Computed values

Formula & Space group & Functional & Remark & Result \\
\hline
Ca2Ti2MnO8 & No. 12 & DFT-r2SCAN & another spin order may be lower & net moment per formula unit 3.00 μB \\
CaTh3As4 & Pm-3m & DFT-r2SCAN & - & net moment 0.00 μB/formula unit \\